Calculated properties

Within DFT-PBEsol, rock-salt lanthanum monotelluride is found to have a unit cell volume (Z = 4) of 261.0 Å³. tetragonal Ti4WZn3 (No. 123) was studied in DFT-r2SCAN, where its volume of the unit cell equals 125.0 Å³ and its number of formula units Z equals 1. Within DFT-HSE06, GaAl5P5As (P3m1) is found to have a cell volume of 249.9 Å³ and a number of formula units Z of 1. Within non-SCC DFTB (tight binding), alpha-cristobalite SiO2 (P41212) is found to have a conventional cell volume (Z = 4) of 162.2 Å³ and a volume per atom of 13.52 Å³. Within DFT-r2SCAN, rhombohedral Mg3Pd3Al (No. 166) is found to have a conventional cell volume (hexagonal axes, 21 atoms) of 359.1 Å³ and a volume per atom of 17.10 Å³. Ba2Au3Sn4Sb (P-4m2) was studied in DFT-r2SCAN, where its unit-cell volume (Z = 1) equals 277.1 Å³ and its volume per atom equals 27.71 Å³. VCr2Ge (Fm-3m) was studied in DFT-r2SCAN, where its unit cell volume equals 207.8 Å³, its number of atoms in the cell equals 16 and its volume per atom equals 12.99 Å³. Within r2SCAN+D3(BJ), orthorhombic Ba2ZnBi2 (No. 72) is found to have a unit cell volume (20 atoms) of 744.8 Å³. orthorhombic CoRuP2 (No. 31) was studied in DFT-r2SCAN, where its unit cell volume equals 100.2 Å³, its number of atoms in the cell equals 8 and its volume per atom equals 12.53 Å³. Within DFT (LDA), rhombohedral KNa2Au3As2 (No. 166) is found to have a unit cell volume (hexagonal axes) of 535.8 Å³ and a number of atoms in the cell of 24. Within revTPSS, orthorhombic ordered W0.5Mo0.5 (No. 65) is found to have a volume of the unit cell of 62.71 Å³ and a number of atoms in the cell of 4. Within DFT-PBE, tetragonal SnBiSbS4 (No. 119) is found to have a cell volume of 361.8 Å³ and a number of atoms in the cell of 14. cubic Gd2V2O7 (No. 227) was studied in r2SCAN+U, where its conventional cell volume equals 1026 Å³ and its number of formula units Z equals 8. Within r2SCAN+rVV10, monoclinic C18H19N (No. 5) is found to have a unit cell volume of 1328 Å³ and a number of formula units Z of 4. InAl2PAs2 (Imm2) was studied in DFT-PBE, where its cell volume V (Z = 2) equals 292.5 Å³ and its volume per atom equals 24.37 Å³. Nb6Mo2CoNi3Cu4 (Fmm2) was studied in DFT-r2SCAN, where its conventional cell volume (Z = 4) equals 923.8 Å³. orthorhombic Fe5Co6Si (No. 71) was studied in DFT-r2SCAN, where its unit-cell volume (24 atoms) equals 271.4 Å³. Within DFT-PBEsol, trigonal WMo5 (No. 164) is found to have a unit cell volume of 92.32 Å³ and a number of atoms in the cell of 6. monoclinic Mg31SnTe24S8 (No. 8) was studied in HSEsol, where its unit cell volume equals 3873 Å³ and its number of formula units Z equals 2. cubic Mg3Pt3As4 (No. 215) was studied in DFT-PBEsol, where its volume of the unit cell equals 208.3 Å³ and its number of atoms in the cell equals 10. cubic CaIn (No. 221) was studied in DFT-PBE, where its unit cell volume equals 57.61 Å³, its number of atoms in the cell equals 2 and its volume per atom equals 28.81 Å³. Within DFT-PBEsol, monoclinic Ru3CuAl8 (No. 12) is found to have a volume of the unit cell (Z = 2) of 332.4 Å³ and a volume per atom of 13.85 Å³. Within DFT-r2SCAN, rhombohedral tungsten diboride (No. 166) is found to have a conventional cell volume (hexagonal axes, 18 atoms) of 164.7 Å³ and a volume per atom of 9.150 Å³. monoclinic CdHg2S3 (No. 9) was studied in DFT-r2SCAN, where its conventional cell volume equals 619.5 Å³ and its number of atoms in the cell equals 24. Within DFT-PBEsol, orthorhombic InAlNSb (No. 26) is found to have a volume of the unit cell (8 atoms) of 160.9 Å³. IrMn (P4/mmm) was studied in MACE-MPA-0 (machine-learned potential), where its cell volume (2 atoms) equals 27.30 Å³. cubic TaMo2 (No. 227) was studied in PET-MAD-S 1.6 (machine-learned potential), where its unit cell volume equals 396.5 Å³ and its number of atoms in the cell equals 24. cubic LiCdPtSn (No. 216) was studied in DFT-PBEsol, where its conventional cell volume equals 275.6 Å³, its number of atoms in the cell equals 16 and its volume per atom equals 17.23 Å³. Within DFT-r2SCAN, YPtGa (Pnma) is found to have a conventional cell volume (Z = 4) of 233.3 Å³. Within PET-OMat-S (machine-learned potential), orthorhombic HfTiN (No. 65) is found to have a cell volume V of 167.4 Å³ and a number of atoms in the cell of 12. monoclinic ZnSb2 (No. 14) was studied in DFT-HSE06, where its volume of the unit cell (24 atoms) equals 752.9 Å³. Within PET-OMat-S (machine-learned potential), cubic La2CoTiO6 (No. 225) is found to have a unit-cell volume of 484.9 Å³ and a number of atoms in the cell of 40.